Simulation summary

crystal & functional & remark & result \\
\hline
vertical MoS2/WSe2 heterostructure of monolayers & r2SCAN+rVV10 with HSE06 band edges & this method failed a lab check: barrier for holes & valence-band offset (WSe2 minus MoS2) 0.986 eV \\
vertical PtS2/PtSeTe heterostructure of monolayers & r2SCAN+rVV10 with HSE06 band edges & this method failed a lab check: barrier for holes & valence-band offset (PtSeTe minus PtS2) 1.871 eV \\
vertical HfSe2/PtSeTe heterostructure of monolayers & r2SCAN+rVV10 with HSE06 band edges & unreliable, as it has next to no gap; this method failed a lab check: barrier for holes & valence-band offset (PtSeTe minus HfSe2) 0.933 eV \\